DFT results

Formula	Symmetry	Theory	Result
titanium molybdenum carbide Ti3MoC4	No. 166	HSE	unit-cell volume (hexagonal axes) 239.2 Å³; number of atoms in the cell 24
zinc cobalt oxide ZnCo2O3	No. 9	PBE+U	unit-cell volume 295.7 Å³; number of atoms in the cell 24